First-principles data

Compound; Space group; Functional; Average QTAIM charge of Mg [e]; Average QTAIM charge of Ni [e]; Average QTAIM charge of In [e]
MgNiIn; Fddd, orthorhombic; DFT (r2SCAN); 1.49; -1.34; -0.15